Formula  Space group  Theory  Remark  Result
MgZnFe$_2$Pd$_{12}$  I4/mmm  SevenNet-l3i5 (machine-learned potential)  -  volume of the unit cell (32 atoms) 479.3 Å³
Ta$_3$In  Cmmm  optB86b-vdW  -  unit-cell volume 150.2 Å³; number of atoms in the cell 8
Si$_3$GeC$_6$  Cm  MACE-MPA-0 (machine-learned potential)  doubtful: it relaxed to a cell whose proportions differ from the given one's by over 8%  cell volume V (20 atoms) 199.6 Å³
HfZr2TiS8  I-42m  PBEsol+U  -  cell volume 476.7 Å³; number of formula units Z 2